* PrFe4P12 (Im-3): PBE0 conventional cell volume 465.1 Å³, number of formula units Z 2
* NbRu3 (#139): PBEsol volume of the conventional unit cell 114.5 Å³, number of atoms in the cell 8
* NiBi2 (#225): r2SCAN+rVV10 unit cell volume 285.2 Å³, number of formula units Z 4
* NaPuSnCl6 (#163): r2SCAN+rVV10 cell volume 510.1 Å³, number of formula units Z 2, volume per atom 28.34 Å³